Hg<sub>2</sub>SSe in Cm | PBEsol | unit cell volume 436.4 Å³ | number of atoms in the cell 16
SmVO3 in Pnma | r²SCAN+U | unit cell volume 232.6 Å³ | number of formula units Z 4
SiSn in Fmmm | PBE | unit cell volume 467.9 Å³ | number of atoms in the cell 16
CoFe in Cm | PBEsol | unit cell volume (12 atoms) 130.9 Å³
Sc<sub>4</sub>CoAu in C2/c | r2SCAN | unit cell volume (24 atoms) 487.0 Å³
Ge<sub>2</sub>SiO<sub>6</sub> in Fdd2 | PBE | unit cell volume 1164 Å³ | number of atoms in the cell 72
NbAl<sub>12</sub> in Im-3 | PET-OMat-S (machine-learned potential) | unit cell volume 451.2 Å³ | number of atoms in the cell 26 | volume per atom 17.35 Å³
InTiWN<sub>2</sub> in Cmcm | r2SCAN | unit cell volume (Z = 24) 1630 Å³